tetragonal PtPdTi2 (No. 123)
functional: r2SCAN
imaginary part of the dielectric constant due to interband transitions at 3 eV: 13
imaginary part of the dielectric constant due to interband transitions at 5 eV: 12

YScCuZn (F-43m)
functional: r2SCAN
imaginary part of the dielectric constant due to interband transitions at 3 eV: 7.9
imaginary part of the dielectric constant due to interband transitions at 5 eV: 6.7